Ga2O3 (P63/mmc, hexagonal) by r2SCAN -> E_f -2.00 eV/atom; vs experimental value: Ga2O3 (C2/m): formation enthalpy = -259.9 kcal/mol, or -2.254 eV/atom (298 K)
Rb3Ce3ThSe8 (R-3m, rhombohedral) by r2SCAN+rVV10 -> E_f -2.00 eV/atom
chalcopyrite CdGeP2 by optB86b-vdW -> E_f -0.09 eV/atom; vs experimental value: formation enthalpy = -97.2 kJ/mol
Tl2S (P63/mmc) by HSE06+D3 -> E_f -0.32 eV/atom; vs experimental value: Tl2S (R-3): formation enthalpy = -97.1 kJ/mol, or -0.335 eV/atom (298 K)
K2PuHfO6 (Fm-3m, cubic) by r2SCAN -> E_f -2.85 eV/atom
FrRb2As (Cmcm) by r2SCAN+rVV10 -> E_f -0.38 eV/atom
Nb1−xVx (x = 0.75) (Im-3m, cubic), random alloy by r2SCAN -> E_f 0.05 eV/atom
Tl4CdI6 (P4/mnc, tetragonal) by rev-vdW-DF2 -> E_f -0.64 eV/atom
Ca2Al5 (C2/m, monoclinic) by r2SCAN -> E_f -0.27 eV/atom
YAuS2 (P63/mmc, hexagonal) by HSE06 -> E_f -1.49 eV/atom
Nb6AgHg3 (Amm2) by LDA (remark: doubtful: it includes the strain energy of another functional's geometry) -> E_f 0.07 eV/atom
Mg2HgCdSe4 (P3m1) by HSE06 -> E_f -0.97 eV/atom
Pb3Sn2SeTe4 (Cm, monoclinic) by r2SCAN -> E_f -0.44 eV/atom
YNi2Ir3 (P6/mmm, hexagonal) by r2SCAN -> E_f -0.44 eV/atom
Sc5YO9 (P31m, trigonal) by WC (remark: doubtful: it includes the strain energy of another functional's geometry) -> E_f -3.75 eV/atom
GeSc2HfO6 (P-6m2, hexagonal) by r2SCAN+rVV10 (remark: doubtful: it includes the strain energy of another functional's geometry) -> E_f -3.04 eV/atom
RhPd3Zn4 (Pmmm, orthorhombic) by r2SCAN -> E_f -0.59 eV/atom
Ca11Au4In9 (Cmmm, orthorhombic) by r2SCAN -> E_f -0.68 eV/atom
L11 PdPt by r2SCAN+D3(BJ)-ATM -> E_f -0.05 eV/atom
Pt2NiZn (I4/mmm, tetragonal) by AM05 (remark: doubtful: it includes the strain energy of another functional's geometry) -> E_f -0.31 eV/atom
Al3B4N6As (R3m, rhombohedral) by PBEsol -> E_f -0.77 eV/atom
Sc7SnS5 (Cmcm, orthorhombic) by r2SCAN -> E_f -1.77 eV/atom
MnAu7 (I4/mmm, tetragonal) by PBEsol -> E_f 0.01 eV/atom
Ca2CuSi (Amm2, orthorhombic) by PBEsol -> E_f -0.34 eV/atom
BaEr2CuO5 (Pnma) by BLYP -> E_f -2.82 eV/atom
Sr6S5Se (C2/m, monoclinic) by MACE-MPA-0 (machine-learned potential) -> E_f -2.14 eV/atom
Mg5HgS4Se2 (P3m1, trigonal) by r2SCAN -> E_f -1.35 eV/atom
LaScCo10 (Pmmm, orthorhombic) by r2SCAN -> E_f -0.03 eV/atom
RbSi2O4(OH) (C2/m, monoclinic) by r2SCAN -> E_f -2.58 eV/atom
HgPb3S3Se (R3m, rhombohedral) by LAK (remark: doubtful: it includes the strain energy of another functional's geometry) -> E_f -0.48 eV/atom
Hf2Pd9Sb (P4/mmm, tetragonal) by r2SCAN -> E_f -0.71 eV/atom
NaLiPb2S3 (Cm, monoclinic) by PBEsol -> E_f -0.79 eV/atom